monoclinic ZnSbO₂Cl (P2₁/m, #11) (bands: hse06, direction: fastest, kelvin: 300, field: 100, length: 50) was studied in ensemble Monte Carlo (on r2SCAN's valleys corrected by HSE06), where its mean electron velocity over the first 50 nm of travel (E = 100 kV/cm) equals 0.38 10⁷ cm/s and its MC-simulated electron mobility μ_n along the applied field equals 45 cm² V⁻¹ s⁻¹.